Fe₄Ni₃ [P1̄, No. 2]
functional: r2SCAN
elastic shear modulus: 62 GPa